formula & space group & theory & remark & result \\
\hline
AgCuAl$_2$ & P2/m & DFT (PBEsol) & - & unit cell volume (4 atoms) 59.15 Å³ \\
tin(II) sulfide (SnS) & P$\bar{6}$m2 & DFT (PBE) & - & unit cell volume 49.71 Å³; number of atoms in the cell 2 \\
LuInS$_2$ & R3m & r²SCAN+rVV10+SOC & - & unit cell volume (hexagonal axes, 12 atoms) 289.4 Å³; volume per atom 24.11 Å³ \\
NiAlGe$_2$ & P$\bar{3}$m1 & r2SCAN meta-GGA & - & volume of the conventional unit cell (Z = 20) 1397 Å³ \\
Pb$_4$TiRuTa$_2$O$_{12}$ & I4/mmm & r2SCAN meta-GGA & - & unit-cell volume 515.0 Å³; number of atoms in the cell 40 \\
Al$_3$P$_2$Sb & P3m1 & DFT (PBEsol) & - & volume of the conventional unit cell (Z = 1) 138.9 Å³ \\
Ca2In8Ga & P4/mmm & r2SCAN meta-GGA & - & unit-cell volume 284.1 Å³; number of formula units Z 1 \\
Li$_2$NiO$_2$ & P$\bar{3}$m1 & r²SCAN+U & - & cell volume V 41.55 Å³; number of atoms in the cell 5 \\
Mg$_{11}$BeSi$_{12}$SbAs$_{23}$ & P1 & r²SCANh & - & conventional cell volume (Z = 1) 1110 Å³ \\
In$_3$As$_2$P & P3m1 & GFN1-xTB (tight binding) & - & cell volume (Z = 1) 165.1 Å³; volume per atom 27.51 Å³ \\
magnesium telluride (MgTe) & F$\bar{4}$3m & revPBE+D3(BJ) & - & unit cell volume (Z = 4) 258.3 Å³ \\
NaMgVO$_4$ & Pnma & r²SCAN+U & - & unit cell volume 329.8 Å³; number of atoms in the cell 28 \\
CrPtS$_2$ & R$\bar{3}$m & HSE06 hybrid DFT & doubtful: it relaxed to a cell whose proportions differ from the given one's by over 8% & unit cell volume (hexagonal axes) 210.9 Å³; number of formula units Z 3; volume per atom 17.57 Å³ \\
NaSbS2 & C2/m & PET-OMat-S (machine-learned potential) & - & unit cell volume (Z = 2) 186.4 Å³; volume per atom 23.30 Å³ \\
BaSrScTaO$_6$ & F$\bar{4}$3m & SevenNet-l3i5 (machine-learned potential) & - & unit cell volume 560.9 Å³; number of formula units Z 4; volume per atom 14.02 Å³ \\
Sn$_2$Cd$_3$S$_2$Te$_3$ & R$\bar{3}$m & r2SCAN meta-GGA & doubtful: the cell's symmetry or starting geometry may have kept it from a lower structure & cell volume (hexagonal axes) 794.3 Å³; number of atoms in the cell 30 \\
Cd$_2$Zr$_3$O$_8$ & C2/m & HSE06 hybrid DFT & - & unit cell volume 368.5 Å³; number of atoms in the cell 26; volume per atom 14.17 Å³ \\
Ba3Lu4O9 & R32 & r2SCAN meta-GGA & - & unit cell volume (hexagonal axes, 48 atoms) 775.7 Å³ \\
Ta$_3$NbV$_2$N$_6$ & P$\bar{6}$ & HSE06 hybrid DFT & - & volume of the unit cell 126.1 Å³; number of formula units Z 1 \\
Ba$_2$MgPoO$_6$ & Fm$\bar{3}$m & r2SCAN meta-GGA & - & unit cell volume 570.8 Å³; number of formula units Z 4 \\
C$_{13}$H$_{13}$N$_3$O$_5$ & P$\bar{1}$ & r²SCAN+rVV10 & - & volume of the unit cell (Z = 2) 627.0 Å³ \\
Zr$_5$Al$_2$C$_3$ & R$\bar{3}$m & r2SCAN meta-GGA & - & unit cell volume (hexagonal axes, Z = 3) 496.8 Å³ \\
ordered Cd$_{0.2}$Zn$_{0.8}$O & I4/mmm & r2SCAN meta-GGA & - & unit-cell volume (20 atoms) 212.0 Å³; volume per atom 10.60 Å³ \\
B20 RhSn & - & DFT (PBEsol) & - & unit cell volume 134.8 Å³; number of atoms in the cell 8; volume per atom 16.85 Å³ \\
Zr4Pt2N & Fd-3m & r²SCAN+rVV10 & - & unit cell volume (Z = 16) 1943 Å³; volume per atom 17.35 Å³ \\
ordered Mg$_{0.6}$Zn$_{0.4}$O & R$\bar{3}$m & rigid-ion Morse (force field) & - & unit cell volume (hexagonal axes) 280.0 Å³; number of atoms in the cell 30 \\
SrNiCuSi & P$\bar{6}$m2 & PET-OMat-S (machine-learned potential) & - & unit cell volume 153.2 Å³; number of formula units Z 2 \\
aluminum orthovanadate (AlVO$_4$) & P$\bar{1}$ & r²SCAN+U & - & cell volume V 424.8 Å³; number of formula units Z 6; volume per atom 11.80 Å³ \\
SrMnSb2 & P4/nmm & r²SCAN+rVV10 & - & unit-cell volume 223.1 Å³; number of formula units Z 2; volume per atom 27.89 Å³ \\
KNaMgTiO4 & I-4 & r2SCAN meta-GGA & - & unit cell volume 232.8 Å³; number of atoms in the cell 16; volume per atom 14.55 Å³ \\
Ni$_3$Bi & Fmmm & DFT (PBEsol) & - & unit cell volume 214.1 Å³; number of atoms in the cell 16 \\
naquite (iron monosilicide) & - & HSE06 hybrid DFT & - & volume of the conventional unit cell 84.18 Å³; number of atoms in the cell 8 \\